r²SCAN shifted to the HSE06 gap gives GdOS [Cmce, #64] a theoretical optical absorption onset relative to Eg of 0.96 eV, an optical absorption edge at 10 μm⁻¹ (direct transitions only) of 4.43 eV, a 589 nm absorption coefficient due to k-conserving transitions of 0.00 per μm and an ideal solar cell efficiency for a 0.5 μm thick absorber with direct absorption only of 1.8 %.
r²SCAN+rVV10 gives SrBiInCl6 [P-31c] a volume per atom of 33 Å³ per atom.
the study of a defect (r²SCAN+rVV10, along one configuration coordinate) gives Bi on Te's site in MgCd3Te4 [P-43m] a full width at half-maximum (FWHM) of the defect-related PL band at 300 K of 0.30 eV and a defect Huang-Rhys factor S of 17.0.
DFT (r2SCAN) predicts that Ti6PdGe (titanium palladium germanide) [Pm-3, #200] has a DOS at EF of 1.07 per eV per atom.
DFT (LDA) predicts that HfPtNiZn [F-43m] (+1% biaxial strain in the (111) plane) has a theoretical band gap of 0.0 eV.
hybrid DFT (HSE06) predicts that the (001) face of Ba3SrS4 (barium strontium sulfide) [P4/mmm, #123] (outermost layer BaS, subsurface SrS, from the bulk band edges) has a surface ionization potential of 4.7 eV.
DFT (r2SCAN) gives the Zr-Ir-Cu compound Zr3Ir2Cu [Cmmm, #65] a Zr 4d projected DOS at the Fermi level (states/eV per Zr atom) of 0.66, an Ir 5d projected DOS at the Fermi level (states/eV per Ir atom) of 0.53 and a Cu 3d projected DOS at the Fermi level (states/eV per Cu atom) of 0.12.
r²SCAN+U predicts that LaLuV2O6 [Pmn21] has a volume per atom of 12 Å³ per atom.
SOGGA predicts that Al3In3Se2S4 [P1, #1] (remark: doubtful: the gap is so narrow that the bands may be crossed or inverted) has a theoretical smallest valence-to-conduction band gap at the same k-point of 0.222 eV.
r²SCAN+rVV10 gives SnWO5 [P21/c] a theoretical minimum direct band gap of 3.24 eV.
HSE06 + spin-orbit coupling gives Bi2O2Se [C2/c] an undoped Seebeck coefficient along the best-conducting direction at 900 K of -496 μV/K, an undoped Seebeck coefficient along the second-best conducting direction at 900 K of -573 μV/K and an undoped Seebeck coefficient along the third-best conducting direction at 900 K of -501 μV/K.
DFT (r2SCAN) predicts that Pd3B on c-BN(001) has an interfacial energy per unit area (γ_int) of 3.97 J/m^2.
r²SCAN+rVV10 predicts that C32H28Br2N8O2 [P-1, #2] has a Vzz(O) of 19.8 ×10²¹ V/m², an asymmetry parameter of the electric field gradient at O of 0.17, a magnitude of the O quadrupole coupling constant of 12.3 MHz, a frequency of the uppermost O NQR line of 3.65 MHz, a Vzz(Br) of 73.2 ×10²¹ V/m² and an asymmetry parameter of the electric field gradient at Br of 0.10.
DFT (r2SCAN) predicts that YRuIr2B (yttrium ruthenium iridium boride) [P4/mmm, #123] has a product of resistivity and electron mean free path along the least favourable axis of 17.4 ×10⁻¹⁶ Ω m².
DFT (r2SCAN) predicts that CaFeAsF [P4/nmm] has a bulk/shear modulus ratio of 1.71, a speed of longitudinal sound waves of 5.17 km/s, a transverse sound velocity of 2.96 km/s, an average sound speed v_avg of 3.29 km/s, a ΘD of 385 K and a glass limit of κ_lat of 0.95 W m⁻¹ K⁻¹.
r²SCAN+U + spin-orbit coupling predicts that electrons in majindeite (Mg2Mo3O8) (remark: The electrons are so heavy that they may hop rather than move in bands, which the calculation assumes) has a Seebeck coefficient α for a doping density of 1e+18/cm³ at 600 K of -828 μV/K, a Seebeck coefficient α for a doping density of 1e+19/cm³ at 600 K of -629 μV/K, a Seebeck coefficient α for a doping density of 1e+20/cm³ at 600 K of -430 μV/K and a Seebeck coefficient α for a doping density of 1e+21/cm³ at 600 K of -229 μV/K.